First-principles data

* KTl2UCl6 (space group C2/m): r2SCAN+U electron density of states mass 0.58 m_e, effective density of conduction states at 300 K 1.1e+19 per cm³, distance to the next conduction band of its spin 0.87 eV, distance to the conduction bottom of the other spin 0.02 eV, hole density of states mass 22 m_e, effective density of valence states at 300 K 2.5e+21 per cm³
* LiScO2 (space group I4_1/amd), point defect N_O: r2SCAN with HSE06 band edges zero phonon line (electron capture at charge 0) 3.60 eV, mean phonon energy (electron capture at charge 0) 69 meV, emission peak if radiative (electron capture at charge 0) 2.32 eV
* beta-Ta2N, dilute point defect Y_Ta: DFT-r2SCAN heat of solution at saturation 1.38 eV, change of volume 6.6 Å³ per solute atom
* CoSb3 (space group Im-3): DFT-r2SCAN strongest infrared line 243 cm-1, strongest infrared line's intensity 1042 km/mol, total infrared intensity 2043 km/mol, highest polar longitudinal frequency 282 cm-1
* MnPd4Al (space group Cmmm): DFT-r2SCAN resistivity times mean free path along worst axis 24.6 ×10⁻¹⁶ Ω m²
* CuGaSe2 (space group P3m1), calculated at 300 K: DFT-r2SCAN frequency below which heat is carried in 100 nm grains (50%) 50 cm-1, frequency below which heat is carried in 100 nm grains (90%) 104 cm-1
* CsO (space group Immm): HSE06@PBE theoretical band gap 3.44 eV
* clinocervantite (SbO2), point defect H_i, optimal growth conditions for forming the defect: r2SCAN with HSE06 band edges formation energy with Fermi level at valence band top (charge +1) -1.47 eV, formation energy with Fermi level at valence band top (charge -1) 4.99 eV